crystal; symmetry; theory; result
BiCPbSc₄; No. 63; PET-OMat-S (machine-learned potential); "unit cell volume 617.6 Å³; number of formula units Z 4"
As₃LiSi₂; No. 36; r²SCAN; "unit cell volume 519.8 Å³; number of formula units Z 4; volume per atom 21.66 Å³"
CuSbS2; Pnma; PBEsol; "unit cell volume 320.0 Å³; number of formula units Z 4"
GePdSi; No. 129; MACE-MPA-0 (machine-learned potential); unit cell volume (6 atoms) 100.3 Å³